Simulation summary

C4H6AgN3 [Pna21, #33] by r²SCAN+rVV10 => electron effective mass along the c axis 0.79 m0, electron effective mass along b 0.93 m0, electron effective mass along a 8.8 m0
H8 O8 Sn1 Sr2 [P21/c, #14] by r2SCAN meta-GGA => electron m* at 10° relative to the a axis 0.44 m0, electron effective mass along b 0.47 m0, electron effective mass at 10° from c* 0.48 m0